Calculated properties

[r2SCAN meta-GGA] MgPdSc2 (P4/mmm, no. 123): number of interstitial electrons per formula unit = 0.86
[r2SCAN meta-GGA] InPd5Zn4 (P4/mmm, no. 123): atomic volume = 14.6 Å^3/atom
[r2SCAN meta-GGA] Rh2SbSn (P21/m, no. 11): mean interband ε″ (800–2500 nm) = 20
[r²SCAN+rVV10] Cl6Eu4O (P63mc, no. 186): pressure coefficient of the band gap dE_g/dP = 59.0 meV/GPa, computed band gap volume deformation potential = -2.56 eV, computed logarithmic volume derivative of the minimum direct bandgap = -2.62 eV, d ln μ/d ln V of the magnetic moment μ = 0.01, K = 43.4 GPa
[r²SCAN+U] MoO (P42/mmc), (112) surface: surface energy = 1.44 J m-2
[r²SCAN+rVV10] rhombohedral SrSn2As2(0001)/InSe(0001) [P63/mmc] junction (remark: this method failed a lab check: work of separation): W_sep = 0.296 J m-2
[PBE0] monoclinic ZrO2 (P21/c), Zr vacancy (remark: the host may rearrange around v_Zr(-1); v_Zr can rearrange into a lower defect): metastable (-/2-) double acceptor level above the valence band = 2.45 eV
[r²SCAN+rVV10 with HSE06 band edges] tetragonal Cu2ZnGeSe4(001) with a cubic GaAs(100) overlayer: valence band discontinuity ΔEv (positive if higher in GaAs) = 0.832 eV, conduction band discontinuity ΔEc (positive if higher in GaAs) = 1.34 eV
[r2SCAN meta-GGA] As2CuGa3Se2 (P-4m2, no. 115), for T = 300 K: cubic force at classical thermal amplitudes (% of harmonic) = 19, Γ_4ph as a percentage of Γ_total for heat-carrying phonons = 12, percentage of lattice thermal conductivity from wave-like tunnelling = 1
[DFT (PBEsol)] tungsten triselenide (Pm-3m, no. 221), (001) in-plane biaxial strain of +2.4%, no out-of-plane cell relaxation (remark: doubtful): lowest zone-center optical phonon frequency (negative if imaginary) = -80.40 cm⁻¹
[r2SCAN meta-GGA] O6SbSr2Zn (R-3, no. 148): atomic volume = 12.7 Å^3/atom
[r²SCAN+U] MnO7P2 (P-1, no. 2): computed minimum direct energy gap = 2.02 eV
[r²SCAN+SOC] Y6ScInN8 (P2/m), neutral Y vacancy (site 3 of 4), 32-atom cell, from the pure elements (remark: doubtful: it includes the strain energy of another functional's geometry): E_form = 9.63 eV
[r2SCAN meta-GGA] ordered Mg0.6Hg0.4Se(101) slab (C2, no. 5): surface energy = 0.39 J m-2
[r2SCAN meta-GGA] Ca3Pd4In7 (C2/m): σ_abs/V for a small spherical nanoparticle in water at λ = 400–700 nm = 23 μm²/μm³, σ_abs/V for a small spherical nanoparticle in water at λ = 700–1350 nm = 3.8 μm²/μm³
[r2SCAN meta-GGA] X2-Y2SiO5 (C2/c): electron m* at 24° relative to the c axis = 0.58 m_0, me* along b = 0.67 m_0, effective mass of conduction electrons along a direction inclined 24° to the reciprocal lattice vector a* = 0.68 m_0
[r²SCAN+rVV10] cubic Na2S(110)/cubic SrTiO3(100) junction, lattice match 4: W_sep = 1.14 J m-2, minimum interfacial distance = 2.31 Å, dipole-induced potential shift at the interface = -0.434 eV
[r²SCAN+rVV10] glassy As0.17Sb0.33Se0.5 (remark: a learned potential made the glass; this method failed its lab check; its conductivities tend to be low): thermal conductivity (Allen-Feldman, 300 K) = 0.169 W m-1 K-1, coefficient of thermal diffusivity at room temperature = 0.125 mm²/s
[r2SCAN meta-GGA] CNSSc3 (P-3m1, no. 164): EFG Vzz (C) = -0.21 ×10²¹ V/m², EFG asymmetry parameter η at the C site = 0.00, EFG Vzz (N) = -0.22 ×10²¹ V/m², EFG asymmetry parameter η at the N site = 0.00, unsigned quadrupole coupling constant (QCC) of N = 0.109 MHz, highest N NQR frequency = 0.082 MHz
[r²SCAN+U] As2MnO8Ra (C2/m, no. 12): average electron effective mass = 14.00 m_0
[HSE06 + SOC] GaAs1−xSbx (x = 0.5)/CdS1−xSex (x = 0.125) heterostructure on a (110) InP substrate: valence band discontinuity ΔEv (positive if higher in GaAs0.5Sb0.5) = 1.695 eV, computed band gap of GaAs0.5Sb0.5 = 0.726 eV, computed band gap of CdS0.875Se0.125 = 1.971 eV
[rVV10] 3R-molybdenum disulfide (R3m, no. 160), +2% strain along the [1-100] axis, no transverse cell relaxation: computed smallest direct gap = 1.506 eV
[r2SCAN meta-GGA] Fe2Rh5Ge (Pbam): atomic volume = 13.6 Å^3/atom
[r2SCAN meta-GGA] Ca4MgIn (C2/m): modulus of rigidity = 16.8 GPa, Young modulus = 41.1 GPa, Poisson coefficient = 0.23, mass density = 2.44 g/cm³, K = 24.9 GPa, Ranganathan–Ostoja-Starzewski anisotropy index = 1.7